As measured, MnNi3 (Pm-3m) has a resistivity of 30 μΩ cm (ordered fcc, atomically ordered, before neutron irradiation). Calculations on L12 MnNi3 (Pm-3m) with DFT (PBEsol) yield an electron-phonon resistivity at 300 K of 5.8 micro-ohm cm.
With r2SCAN meta-GGA, we obtain for VWCN (P3m1) (-0.8% uniaxial deformation along [11-20]) (remark: doubtful) an electron-phonon resistivity at 300 K of 24.1 micro-ohm cm.
Measurements on NbC (Fm-3m) find a resistivity of 34 μΩ cm (293 K). With r2SCAN meta-GGA, we obtain for rock-salt NbC an electron-phonon resistivity at 300 K of 23.0 micro-ohm cm.
With r2SCAN meta-GGA, we obtain for Ca2LaRh (Cmcm) an electron-phonon resistivity at 300 K of 63.0 micro-ohm cm.
Calculations on HfMn6Ge6 (P6/mmm) with DFT (PBEsol) yield an electron-phonon resistivity at 300 K of 77.0 micro-ohm cm.
Calculations on CaMg2Rh (Pnma) with r2SCAN meta-GGA yield an electron-phonon resistivity at 300 K of 20.0 micro-ohm cm.
With DFT (PBEsol), we obtain for NbZrTa2Si2 (Fmm2) an electron-phonon resistivity at 300 K of 31.9 micro-ohm cm.
With DFT (PBEsol), we obtain for Zr4AgAl3 (Pmmm) an electron-phonon resistivity at 300 K of 33.6 micro-ohm cm.
With DFT (PBEsol), we obtain for Ir3Mg (Cmmm) an electron-phonon resistivity at 300 K of 14.6 micro-ohm cm.
Calculations on Au5AgSi (P4/mmm) with DFT (PBEsol) yield an electron-phonon resistivity at 300 K of 8.7 micro-ohm cm.
Calculations on YPtAg (Cmcm) with r2SCAN meta-GGA yield an electron-phonon resistivity at 300 K of 15.4 micro-ohm cm.
Calculations on Nb6AlTe (Pm-3) with PBEsol + spin-orbit coupling yield an electron-phonon resistivity at 300 K of 170.0 micro-ohm cm.